* Zr-Ir-Ga compound Zr<sub>2</sub>Ir<sub>3</sub>Ga (#194): r2SCAN DOS at the Fermi level (SOC included) 0.72 per eV per atom
* Cu-Au-Zn compound CuAu<sub>6</sub>Zn<sub>2</sub> (#12): r2SCAN DOS at the Fermi level (SOC included) 0.25 per eV per atom
* Rh-Pt-Bi compound Rh<sub>2</sub>PtBi<sub>4</sub> (#43): r2SCAN DOS at the Fermi level (SOC included) 0.66 per eV per atom
* magnesium copper tin phosphide MgCuSn<sub>2</sub>P<sub>4</sub> (#82): r2SCAN DOS at the Fermi level (SOC included) 0.45 per eV per atom
* Hf-Ti-Zn compound HfTiZn<sub>2</sub> (#123): r2SCAN DOS at the Fermi level (SOC included) 0.24 per eV per atom, cohesive energy with SOC 3.63 eV atom⁻¹
* Mg3Ir8B6 (Fmmm): r2SCAN DOS at the Fermi level (SOC included) 0.17 per eV per atom, cohesive energy with SOC 5.93 eV atom⁻¹
* titanium tantalum indium carbide Ti<sub>4</sub>Ta<sub>2</sub>In<sub>3</sub>C<sub>3</sub> (#15): r2SCAN DOS at the Fermi level (SOC included) 0.43 per eV per atom
* lanthanum magnesium gold silicide La<sub>2</sub>MgAu<sub>4</sub>Si<sub>3</sub> (#115): r2SCAN DOS at the Fermi level (SOC included) 0.35 per eV per atom
* sodium manganese telluride Na<sub>2</sub>MnTe<sub>3</sub> (#12): r2SCAN+rVV10 DOS at the Fermi level (SOC included) 0.27 per eV per atom
* Ba-Pt-Ag-Au compound Ba<sub>6</sub>PtAgAu (#163): r2SCAN DOS at the Fermi level (SOC included) 0.51 per eV per atom
* TaBe (Cmcm): r2SCAN DOS at the Fermi level (SOC included) 0.61 per eV per atom, cohesive energy with SOC 5.87 eV atom⁻¹
* W3Mo (R-3m): r2SCAN DOS at the Fermi level (SOC included) 0.40 per eV per atom
* La-Ni-Ir compound LaNiIr (#12): r2SCAN DOS at the Fermi level (SOC included) 0.48 per eV per atom, cohesive energy with SOC 5.43 eV atom⁻¹
* Sr-Ag-Bi compound Sr<sub>3</sub>Ag<sub>2</sub>Bi<sub>3</sub> (#63): r2SCAN+rVV10 DOS at the Fermi level (SOC included) 0.30 per eV per atom
* lanthanum cobalt gold carbide La<sub>2</sub>CoAuC (#123): r2SCAN DOS at the Fermi level (SOC included) 0.49 per eV per atom
* Mn2Pd8Pt (C2/m): r2SCAN DOS at the Fermi level (SOC included) 0.90 per eV per atom
* Ca-Y-Pt compound CaYPt<sub>4</sub> (#216): r2SCAN DOS at the Fermi level (SOC included) 0.80 per eV per atom, cohesive energy with SOC 5.54 eV atom⁻¹
* HfCo2SiB (I4mm): r2SCAN DOS at the Fermi level (SOC included) 0.47 per eV per atom, cohesive energy with SOC 5.85 eV atom⁻¹
* Sr-Pd-Au compound Sr<sub>6</sub>PdAu<sub>2</sub> (#58): r2SCAN DOS at the Fermi level (SOC included) 0.39 per eV per atom
* Y3Fe2Sn4 (P-1): r2SCAN DOS at the Fermi level (SOC included) 0.38 per eV per atom
* Ca-Ir-Ga compound Ca<sub>3</sub>IrGa<sub>2</sub> (#62): r2SCAN DOS at the Fermi level (SOC included) 0.63 per eV per atom
* yttrium platinum zinc silicide Y<sub>3</sub>PtZn<sub>3</sub>Si<sub>2</sub> (#189): r2SCAN DOS at the Fermi level (SOC included) 0.42 per eV per atom, cohesive energy with SOC 4.28 eV atom⁻¹
* monoclinic Mg4IrBi (C2/c, no. 15): r2SCAN DOS at the Fermi level (SOC included) 0.42 per eV per atom
* Zr-Ru-Ir compound Zr<sub>3</sub>RuIr<sub>2</sub> (#65): r2SCAN DOS at the Fermi level (SOC included) 0.67 per eV per atom, cohesive energy with SOC 6.74 eV atom⁻¹
* TiSnS3 (P21/m): r2SCAN+rVV10 DOS at the Fermi level (SOC included) 0.19 per eV per atom
* barium ruthenium iridium silicide Ba<sub>2</sub>RuIrSi<sub>2</sub> (#115): r2SCAN+rVV10 DOS at the Fermi level (SOC included) 0.46 per eV per atom
* nickel iridium boride NiIrB (#216): r2SCAN DOS at the Fermi level (SOC included) 0.60 per eV per atom, cohesive energy with SOC 5.95 eV atom⁻¹
* Y-Sc-Hg compound YScHg (#11): r2SCAN DOS at the Fermi level (SOC included) 0.39 per eV per atom
* strontium platinum zinc germanide Sr<sub>2</sub>Pt<sub>3</sub>ZnGe<sub>4</sub> (#115): r2SCAN DOS at the Fermi level (SOC included) 0.39 per eV per atom
* SnCN<sub>2</sub> (#194): r2SCAN DOS at the Fermi level (SOC included) 0.03 per eV per atom
* Hf-Fe-Zn compound HfFe<sub>6</sub>Zn<sub>6</sub> (#71): r2SCAN DOS at the Fermi level (SOC included) 0.51 per eV per atom, cohesive energy with SOC 3.27 eV atom⁻¹
* tantalum chromium boride TaCrB<sub>3</sub> (#63): r2SCAN DOS at the Fermi level (SOC included) 0.38 per eV per atom, cohesive energy with SOC 6.51 eV atom⁻¹